First-principles data

Crystal & Space group & Functional & Magnetic moment per formula unit [μB] \\
\hline
In3K2O6Rb & #164 & r²SCAN & 0.00 \\
SbV & #63 & PBEsol & 0.00 \\